Calculated properties

We ran rVV10 on Sc$_4$AsSe$_4$ (C2/m, no. 12) and found that its mean density of states in a window of roughly ±0.2 eV centred on E$_F$ is 0.290 states/eV per atom. We ran r²SCAN on ScCu$_3$S$_3$ (R$\bar{3}$, no. 148) and found that its mass per unit volume is 4.85 g/cm³, its energy above the lowest-energy combination of other phases is 10 meV/atom and its cohesive energy is 4.45 eV per atom. We ran the RPA on formation and cohesion (on r²SCAN's orbitals) on Be$_{15}$Ni$_2$Ti$_2$ (R$\bar{3}$m, no. 166) and found that its cohesive energy E$_{coh}$ from ACFDT-RPA is 3.69 eV per atom. We ran r²SCAN on SnCo$_2$LaN (Cmcm, no. 63) and found that its magnitude of the N quadrupole coupling constant is 0.848 MHz and its highest N NQR frequency is 0.674 MHz. When Rh$_3$FeHf$_4$ (P4/mmm, no. 123) is calculated with r²SCAN, the ρλ along the worst axis is 56.5 ×10⁻¹⁶ Ω m². When the (001) face of ZrHf$_7$O$_{16}$ (P1, no. 1) (terminated by 2 O, with 2 O, 2 Hf, 2 Hf, 2 O, 2 O, 2 O, 2 O and 2 Hf beneath, from the bulk band edges) is calculated with r²SCAN, the surface electron affinity (EA) is 3.15 eV. We ran GW (G₀W₀@r²SCAN) on RbRhSe2 (R3m) and found that its computed band gap E$_g$ is 1.50 eV. We ran r²SCAN on Hf$_2$MgO$_5$ (Cmcm, no. 63) (at 300 K) and found that its ω at 50% κ$_{ph}$ accumulation (100 nm grains) is 79 1/cm and its ω at 90% κ$_{ph}$ accumulation (100 nm grains) is 278 1/cm. When YbHCl (P4/nmm, no. 129) (at 300 K) is calculated with r²SCAN, the phonon thermal conductivity along the a axis is 4.0 W/m-K, the lattice thermal conductivity along the b axis is 4.0 W/m-K and the κ$_L$ along c is 1.4 W/m-K. We ran r²SCAN on PaU2S6 (Immm) and found that its electronic density of states N(E$_F$) with SO coupling is 0.45 per eV per atom. When the (10$\bar{1}$4) face of Mn$_4$TiZr (R3m, no. 160) is calculated with r²SCAN, the surface energy is 2.05 J m⁻². We ran r²SCAN+rVV10 on the 2D heterostructure SrFI/ZrSe$_2$ and found that its E$_b$ is 10.7 meV/Å^2, its interlayer spacing is 3.62 angstrom and its interface dipole is -0.110 eV. We ran r²SCAN+rVV10 on Cs8OCl3F3 (R-3m) and found that its electron DOS effective mass is 0.53 m_e, its effective density of states at the conduction band edge at room temperature is 9.6e+18 cm⁻³, its energy distance from the lowest conduction band to the next is 1.01 eV, its effective hole mass is 25 m_e, its density of states effective mass of holes is 25 m_e and its effective valence band density of states (300 K) is 3.1e+21 cm⁻³. We ran HSE06 on Zn$_4$MgSSe$_4$ (I$\bar{4}$m2, no. 119) and found that its E$_f$ is -0.99 eV per atom. We ran r²SCAN+rVV10 shifted to the HSE06 gap on PaMgI$_6$ (C2/m, no. 12) and found that its n$_∞$ is 2.02, its high-frequency dielectric constant is 4.06, its real part of the complex refractive index at 589 nm is 2.08, its optical anisotropy Δn in the long-wavelength limit is 0.070, its birefringence (λ = 589 nm) is 0.084 and its V$_d$ is 23. When MoLaN$_3$ (R3c, no. 161) is calculated with r²SCAN+SOC (remark: The undoped crystal's own electrons and holes change the coefficient by 10 μV/K or more up to 10¹⁸ per cm³ at 900 K, and the second set's often at heavier doping and lower temperature too. Those values hang on the gap, and on giving electrons and holes the same relaxation time. r2SCAN usually makes a gap too narrow. HSE06 gives these bands a gap of 1.91 eV), the undoped Seebeck coefficient at 900 K is -170 uV/K. When Cu$_7$Co$_2$ (P$\bar{3}$1m, no. 162) is calculated with EAM (force field), the elastic modulus C$_{44}$ is 45.30 GPa, the Poisson's ratio ν$_H$ in the Hill approximation is 0.321, the v$_L$ (polycrystal) is 4.779 km/s, the transverse elastic wave velocity in the polycrystal is 2.455 km/s and the elastic Debye temperature θ$_D$ is 360.9 K. When PtIr$_2$V$_3$ (P4/mmm, no. 123) is calculated with r²SCAN, the plasma energy is 5.14 eV, the square root of the mean-square Fermi velocity is 4.00 ×10⁵ m/s, the ρ$_0$ × λ is 8.30 ×10⁻¹⁶ Ω m², the ω$_p$,min is 4.35 eV, the ħω_p (max) is 5.49 eV and the best-axis ρλ is 6.93 ×10⁻¹⁶ Ω m². We ran r²SCAN on Ga$_3$ZnPd$_4$La$_2$ (P$\bar{4}$m2, no. 115) and found that its g(E$_F$) is 0.65 per eV per atom. We ran r²SCAN on Au$_2$P$_7$ (C2/m, no. 12) and found that its P–P nearest-neighbor distance is 2.19 angstrom and its d$_{NN}$(Au–P) is 2.34 angstrom. We ran r²SCAN+rVV10 on the Sn (101)/single-layer TiS$_3$ contact and found that its energy per unit area to separate the interface into unrelaxed slabs is 0.436 J m⁻², its interfacial spacing is 3.03 angstrom, its contact work function is 4.23 eV and its vacuum level with the sheet relative to that without it is 0.731 eV. When AlCuHf (Imm2, no. 44) is calculated with r²SCAN, the CIELAB lightness L* is 74, the a* is 2, the b* is 5 and the chroma C* is 5. We ran PET-MAD-S 1.6+D3(BJ) (machine-learned potential) on InAlP2 (P3m1) (+3% biaxial strain in the (0001) plane, other dimensions held) and found that its E(ε) − E(0) is 21.76 meV/atom and its mean in-plane stress σ$_∥$ (positive = tensile) is 4.835 GPa. When electrons in Zr2Pt2AlSb (I-42d) is calculated with r²SCAN+SOC (remark: The undoped crystal's own electrons and holes change the coefficient by 10 μV/K or more up to 10¹⁸ per cm³ at 900 K, and the second set's often at heavier doping and lower temperature too. Those values hang on the gap, and on giving electrons and holes the same relaxation time. HSE06 gives these bands a gap of 1.33 eV), the S (900 K, doping 1e+18 cm⁻³) is -632 uV/K, the S (900 K, doping 1e+19 cm⁻³) is -544 uV/K, the S (900 K, doping 1e+20 cm⁻³) is -349 uV/K and the S (900 K, doping 1e+21 cm⁻³) is -167 uV/K.